Compound & Space group & Functional & Remark & Result \\
\hline
RhSr$_{3}$O$_{5}$ & Immm & r2SCAN & - & unit cell volume 262.3 Å³; number of atoms in the cell 18 \\
Zr$_{2}$S & P6$_{3}$/mmc & r2SCAN & - & unit cell volume (6 atoms) 120.6 Å³ \\
AgS$_{2}$Cl$_{6}$ & P-1 & r2SCAN+rVV10 & - & unit cell volume 225.7 Å³; number of formula units Z 1; volume per atom 25.08 Å³ \\
Ni2Ge & Pnma & PBEsol & - & unit cell volume (12 atoms) 137.7 Å³ \\
NiCo2Si6 & P-3m1 & MACE-MPA-0 (machine-learned potential) & - & unit cell volume (Z = 1) 117.7 Å³ \\
LuTlTe$_{2}$ & R-3m & r2SCAN & - & unit cell volume (hexagonal axes, 12 atoms) 405.6 Å³ \\
TaNbCTe2 & C2/m & BEEF-vdW & - & unit cell volume (20 atoms) 418.3 Å³ \\
NbPt3 & P4/mmm & LDA & - & unit cell volume (4 atoms) 60.55 Å³ \\
Al$_{4}$IrFe$_{3}$ & Pmmm & r2SCAN & - & unit cell volume 102.5 Å³; number of atoms in the cell 8 \\
GaTlS$_{2}$ & P-6m2 & PBE+D3(BJ) & - & unit cell volume 196.3 Å³; number of formula units Z 2; volume per atom 24.54 Å³ \\
Al$_{2}$GeSiO$_{7}$ & Cm & PBEsol & - & unit cell volume 231.1 Å³; number of formula units Z 2 \\
Al5InN6 & P-3m1 & LDA & - & unit cell volume 104.7 Å³; number of formula units Z 1; volume per atom 8.725 Å³ \\
La$_{3}$NiO & Pm-3m & SCAN & - & unit cell volume 120.4 Å³; number of atoms in the cell 5; volume per atom 24.08 Å³ \\
full-Heusler HfNi2Sn & Fm-3m & HSE06 & - & unit cell volume (16 atoms) 241.9 Å³; volume per atom 15.12 Å³ \\
ZrSiC$_{2}$ & P3m1 & SevenNet-0 (machine-learned potential) & - & unit cell volume 159.8 Å³; number of atoms in the cell 12 \\
SnGaAu$_{3}$ & P2$_{1}$/m & PET-MAD-S 1.6 (machine-learned potential) & doubtful: it relaxed to a cell whose proportions differ from the given one's by over 8% & unit cell volume 202.1 Å³; number of atoms in the cell 10; volume per atom 20.21 Å³ \\
W$_{2}$TlCl$_{7}$ & P4$_{2}$/mmc & r2SCAN+U+rVV10 & - & unit cell volume (20 atoms) 483.6 Å³ \\
PbBa$_{3}$O$_{4}$ & Amm2 & SevenNet-l3i5+D3(BJ) (machine-learned potential) & - & unit cell volume 335.3 Å³; number of formula units Z 2 \\
In$_{4}$CaNa$_{15}$O$_{9}$F$_{11}$ & R3m & r2SCAN & - & unit cell volume (hexagonal axes, 120 atoms) 1480 Å³ \\
ThPI & R-3m & r2SCAN & - & unit cell volume (hexagonal axes) 645.5 Å³; number of formula units Z 6 \\
Ga$_{4}$In$_{2}$P$_{3}$Sb$_{3}$ & P3m1 & r2SCAN & - & unit cell volume (12 atoms) 316.0 Å³ \\
chrysene (C$_{18}$H$_{12}$) & - & HSE06+D3 & - & unit cell volume (Z = 4) 1139 Å³ \\
WK$_{3}$AsSe$_{3}$ & Pnma & r2SCANh & - & unit cell volume (32 atoms) 1030 Å³ \\
GaFe$_{4}$Sb$_{12}$ & Im-3 & r2SCAN & - & unit cell volume 783.0 Å³; number of atoms in the cell 34; volume per atom 23.03 Å³ \\